Computed values

Formula	Symmetry	Theory	Remark	Mixing energy relative to YRh$_{2}$B$_{2}$C and YRh$_{2}$Ga$_{2}$C in the I4/mmm structure [meV atom⁻¹]
YRh$_{2}$GaBC	Fmm2	OFR2	doubtful: the cell and its end members may not have kept one structure	-5.371